Calculated properties

A (001)-oriented surface of tetragonal niobium phosphide in I4₁md (terminated by P over Nb and, on the other side, terminated by Nb over P) was studied in r2SCAN meta-GGA, where its mean specific surface energy equals 2.40 J/m^2 and its mean tensile surface stress averaged over in-plane directions equals 1.6 N/m.
Within r2SCAN meta-GGA, a (101̄1)-oriented surface of rhombohedral GeO₂V in R3̄m (terminated by Ge over O and, on the other side, terminated by O over V) is found to have a mean specific surface energy of 0.85 J/m^2 and a mean tensile surface stress averaged over in-plane directions of -0.5 N/m.
Within r2SCAN+U, a (100)-oriented surface of monoclinic manganese(II) metaphosphate in C2/c (terminated by O over O and O and, on the other side, terminated by O over P) is found to have a mean specific surface energy of 0.73 J/m^2, an E_CBM − ESS (lowest unoccupied surface state) of 0.75 eV and a mean tensile surface stress averaged over in-plane directions of 1.5 N/m.
Within r2SCAN meta-GGA, the (20-1) surface of WN in Cm (ending in N over N and W and, on the other side, ending in W over W and N) is found to have a mean specific surface energy of 3.04 J/m^2 and a mean tensile surface stress averaged over in-plane directions of 0.9 N/m.
Within r2SCAN meta-GGA, a (011)-oriented surface of orthorhombic AlMg₄Sc₃ in Immm (terminated by half a plane of Mg over Sc and Mg and, on the other side, terminated by half a plane of Mg over Mg, Sc and Al) is found to have a mean specific surface energy of 1.12 J/m^2 and a mean tensile surface stress averaged over in-plane directions of 1.1 N/m.
A (201̄)-oriented surface of monoclinic NbO₅Ta in Cc (terminated by half a plane of O over Nb and 2 O and, on the other side, terminated by O over O, O, Ta, half a plane of O and Nb) was studied in r2SCAN meta-GGA, where its mean specific surface energy equals 1.03 J/m^2, its position of filled surface states above the valence band edge equals 1.06 eV and its mean tensile surface stress averaged over in-plane directions equals 0.2 N/m.
A (110)-oriented surface of Remeika phase La₃Ru₄Sn₁₃ (terminated by Sn over LaRu₂ and, on the other side, terminated by 2 Sn over La) was studied in r2SCAN meta-GGA, where its mean specific surface energy equals 1.02 J/m^2 and its mean tensile surface stress averaged over in-plane directions equals 0.6 N/m.
A (101)-oriented surface of tetragonal CCoY in P4₂/mmc (terminated by Co over Y and, on the other side, terminated by Y over CoC₂) was studied in r2SCAN meta-GGA, where its mean specific surface energy equals 1.92 J/m^2 and its mean tensile surface stress averaged over in-plane directions equals 1.2 N/m.
A (211)-oriented surface of cubic Ca₃Ni₄Si₄ in I4̄3m (terminated by Ca (out of CaNiSi) over Si and, on the other side, terminated by NiSi (out of CaNiSi) over 2 Ni) was studied in r2SCAN meta-GGA, where its mean specific surface energy equals 1.38 J/m^2 and its mean tensile surface stress averaged over in-plane directions equals 1.2 N/m.
Within r2SCAN meta-GGA, a (112̄1)-oriented surface of hexagonal Al₃Ni₂PdZr₃ in P6̄2m (terminated by PdAl over Zr and, on the other side, terminated by 2 Ni over 2 Zr) is found to have a mean specific surface energy of 1.85 J/m^2 and a mean tensile surface stress averaged over in-plane directions of 1.6 N/m.
A (101)-oriented surface of tetragonal AgCuIn₂Se₄ in I4̄ (terminated by Ag over Se and, on the other side, terminated by Se over In, Se and In) was studied in r2SCAN+rVV10, where its mean specific surface energy equals 0.51 J/m^2 and its mean tensile surface stress averaged over in-plane directions equals 0.1 N/m.
A (111)-oriented surface of cubic Co₁₆Si₇Ta₆ in Fm3̄m (terminated by 3 Si over Co and, on the other side, terminated by Co over 3 Co) was studied in r2SCAN meta-GGA, where its mean specific surface energy equals 2.77 J/m^2 and its mean tensile surface stress averaged over in-plane directions equals 2.3 N/m.
Within r2SCAN meta-GGA, a (010)-oriented surface of orthorhombic B₁₀CoY₂ in Pbam (terminated by B over Co and, on the other side, terminated by 2 B over Y) is found to have a mean specific surface energy of 2.61 J/m^2 and a mean tensile surface stress averaged over in-plane directions of 1.0 N/m.
Within r2SCAN meta-GGA, a (001)-oriented surface of orthorhombic LaZn₄ in Cmcm (terminated by 2 Zn over LaZn₂ and, on the other side, terminated by LaZn₂ over 2 Zn) is found to have a mean specific surface energy of 1.17 J/m^2 and a mean tensile surface stress averaged over in-plane directions of 0.5 N/m.
Within r2SCAN+rVV10, a (001)-oriented surface of tetragonal As₄Cd₂GeSn in I4̄ (terminated by half a plane of CdGe over 2 As) is found to have a mean specific surface energy of 0.87 J/m^2 and a mean tensile surface stress averaged over in-plane directions of 0.6 N/m.
Within r2SCAN meta-GGA, the (10-12) surface of LaAuGe in P63mc (ending in Au over Ge and 2 La and, on the other side, ending in Ge over Au and 2 La) is found to have a mean specific surface energy of 0.99 J/m^2 and a mean tensile surface stress averaged over in-plane directions of 0.7 N/m.
Within r2SCAN meta-GGA, the (001) surface of SrPdSn3 in I4mm (ending in Sr over Sn and, on the other side, ending in Pd over 2 Sn) is found to have a mean specific surface energy of 0.76 J/m^2 and a mean tensile surface stress averaged over in-plane directions of -0.2 N/m.
A (0001)-oriented surface of hexagonal Au₄PdSr in P6̄m2 (terminated by 3 Au over SrPdAu and, on the other side, terminated by SrPdAu over 3 Au) was studied in r2SCAN meta-GGA, where its mean specific surface energy equals 1.08 J/m^2 and its mean tensile surface stress averaged over in-plane directions equals 1.3 N/m.
A (111)-oriented surface of A15 Mo₃Sn (terminated by 3 Mo over Sn and, on the other side, terminated by Sn over 3 Mo) was studied in r2SCAN meta-GGA, where its mean specific surface energy equals 2.63 J/m^2 and its mean tensile surface stress averaged over in-plane directions equals 2.3 N/m.
A (101)-oriented surface of chalcopyrite-type zinc tin antimonide (terminated by Sb over Zn and, on the other side, terminated by Zn over Sb) was studied in r2SCAN+rVV10, where its mean specific surface energy equals 0.71 J/m^2 and its mean tensile surface stress averaged over in-plane directions equals 1.2 N/m.
Within r2SCAN meta-GGA, a (0001)-oriented surface of hexagonal HfMoP in P6̄2m (terminated by Hf₃P over Mo₃P₂ and, on the other side, terminated by Mo₃P₂ over Hf₃P) is found to have a mean specific surface energy of 2.81 J/m^2 and a mean tensile surface stress averaged over in-plane directions of 3.0 N/m.
Within r2SCAN meta-GGA, a (0001)-oriented surface of hexagonal SrZn₅ in P6/mmm (terminated by 3 Zn over SrZn₂ and, on the other side, terminated by SrZn₂ over 3 Zn) is found to have a mean specific surface energy of 1.10 J/m^2 and a mean tensile surface stress averaged over in-plane directions of 1.3 N/m.
A (001)-oriented surface of monoclinic titanyl sulfate in C2/c (terminated by O over 3 O and, on the other side, terminated by O over Ti) was studied in r2SCAN meta-GGA, where its mean specific surface energy equals 0.68 J/m^2, its position of filled surface states above the valence band edge equals 0.61 eV and its mean tensile surface stress averaged over in-plane directions equals 0.0 N/m.
The (001) surface of Bi2CuSnS5 in Cmc21 (ending in half a plane of S over CuSn and, on the other side, ending in half a plane of S over S and Bi) was studied in r2SCAN meta-GGA, where its mean specific surface energy equals 0.27 J/m^2 and its mean tensile surface stress averaged over in-plane directions equals 0.0 N/m.
Within r2SCAN meta-GGA, a (101̄1)-oriented surface of rhombohedral Ni₄Ti₃Zn in R3̄m (terminated by Zn over Ni and, on the other side, terminated by Ni over Ti, Ni, Ti, Ni and Ti) is found to have a mean specific surface energy of 2.21 J/m^2 and a mean tensile surface stress averaged over in-plane directions of 2.0 N/m.
Within r2SCAN+U, the (100) surface of Sr2CoNbO6 in Fm-3m (ending in Sr2O2 over CoNbO4 and, on the other side, ending in CoNbO4 over Sr2O2) is found to have a mean specific surface energy of 1.39 J/m^2, a position of filled surface states above the valence band edge of 0.79 eV and a mean tensile surface stress averaged over in-plane directions of 2.4 N/m.
A (100)-oriented surface of inverse Heusler CoFe₂Ga (terminated by FeCo over FeGa and, on the other side, terminated by FeGa over FeCo) was studied in r2SCAN meta-GGA, where its mean specific surface energy equals 2.16 J/m^2 and its mean tensile surface stress averaged over in-plane directions equals 2.9 N/m.
A (001)-oriented surface of tetragonal AgCuHgSnTe₄ in I4̄ (terminated by half a plane of Te over AgCu and, on the other side, terminated by half a plane of Te over HgSn) was studied in r2SCAN+rVV10, where its mean specific surface energy equals 0.55 J/m^2 and its mean tensile surface stress averaged over in-plane directions equals 0.4 N/m.
Within r2SCAN meta-GGA, a (103)-oriented surface of tetragonal LaNiRuSi₂ in I4̄m2 (terminated by Ni over Si and, on the other side, terminated by Ru over Si) is found to have a mean specific surface energy of 1.41 J/m^2 and a mean tensile surface stress averaged over in-plane directions of 0.5 N/m.
Within r2SCAN meta-GGA, a (100)-oriented surface of tetragonal CoNiSi₄ in P4/mmm (terminated by NiSi₂ over CoSi₂ and, on the other side, terminated by CoSi₂ over NiSi₂) is found to have a mean specific surface energy of 1.75 J/m^2 and a mean tensile surface stress averaged over in-plane directions of 3.5 N/m.
Within r2SCAN meta-GGA, a (101̄0)-oriented surface of delta-molybdenum mononitride in P6₃mc (terminated by 2 N over Mo and, on the other side, terminated by 2 N over 2 Mo) is found to have a mean specific surface energy of 2.30 J/m^2 and a mean tensile surface stress averaged over in-plane directions of -1.3 N/m.
The (0001) surface of Zr6CO in R32 (ending in O over 3 Zr and, on the other side, ending in 3 Zr over C, 3 Zr and C) was studied in r2SCAN meta-GGA, where its mean specific surface energy equals 1.80 J/m^2 and its mean tensile surface stress averaged over in-plane directions equals 0.8 N/m.